Simulation summary

With r2SCAN meta-GGA, we obtain for LiAl(CN₂)₂ [C2/m, No. 12] a volume of the unit cell of 156.5 Å³, a number of formula units Z of 2 and a volume per atom of 9.780 Å³.

Calculations on BaBe5 [P6/mmm] with DFT (PBEsol) yield a unit cell volume (Z = 1) of 83.04 Å³.